Simulation summary

compound  space group  theory  unit cell volume [Å³]  number of formula units Z
KNa2Sb  Fm-3m  DFT (PBEsol)  450.6  4